Calculated properties

r2SCAN predicts that Mn₂FeIrP₂ in Pmc2₁ has a magnetic moment of 0.00 μB per formula unit.

r2SCAN+U predicts that CrNbF₆ in I4/mmm has a magnetic moment of 0.00 μB per formula unit.

r2SCAN+rVV10 gives YAlI in P3̄m1 a magnetic moment of 0.00 μB per formula unit.

BEEF-vdW gives FeSn₂ in I4/mcm (remark: not the ground state) a magnetic moment of 1.68 μB per formula unit.

LAK gives VNbMo2O10 in P4mm a magnetic moment of 0.07 μB per formula unit.

r2SCAN+D4 predicts that HgGaCl4 in P-1 has a magnetic moment of 0.00 μB per formula unit.

r2SCAN+U gives MnPtSeO₆ in P3̄1c a magnetic moment of 0.00 μB per formula unit.

PBEsol predicts that LiMoAlSi in P4/nmm has a magnetic moment of 0.00 μB per formula unit.

HSE06 gives K₂TiO₂S in C2/c a magnetic moment of 0.00 μB per formula unit.

r2SCAN predicts that NaCo₄Be₂As₂ in P4/mmm (remark: the magnetic order is undecided) has a magnetic moment of 0.00 μB per formula unit.

r2SCAN gives Zr₄CoCu in P4/mcc a magnetic moment of 0.00 μB per formula unit.

PBEsol+SOC gives GdPd₂Al₃ in P6/mmm (remark: other calculations of this phase find no net moment) a magnetic moment of 7.01 μB per formula unit.

r2SCAN gives CaZnSi in P6₃/mmc a magnetic moment of 0.00 μB per formula unit.

r2SCAN gives Ca₃CTe in Pm3̄m a magnetic moment of 0.00 μB per formula unit.

PBE gives CrTiCN in R3m (remark: another spin order may be lower) a magnetic moment of 1.97 μB per formula unit.

r2SCAN predicts that Zr₂Fe₃Zn in P6₃/mmc has a magnetic moment of 0.00 μB per formula unit.

PBEsol+SOC predicts that FeCo4Al3 in P4/mmm has a magnetic moment of 5.09 μB per formula unit.

r2SCAN+rVV10 predicts that Mn₃In₂Cl₈ in P6₃mc has a magnetic moment of 0.00 μB per formula unit.

r2SCAN gives V₃C₂F in P4̄m2 (remark: another spin order may be lower) a magnetic moment of 3.12 μB per formula unit.

PBE gives ScAl₂ in P6₃/mmc a magnetic moment of 0.00 μB per formula unit.

PBEsol+SOC gives SrYFe2O5 in P4/mmm (remark: other calculations of this phase find no net moment) a magnetic moment of 7.28 μB per formula unit.

HSE06+D3 gives WMo₂S₁₄ in C2 a magnetic moment of 0.00 μB per formula unit.

r2SCAN gives SrCa2AlO4F in I4/mcm a magnetic moment of 0.00 μB per formula unit.

r2SCAN+rVV10 gives Ag₂HgSnTeSe₃ in Cm a magnetic moment of 0.00 μB per formula unit.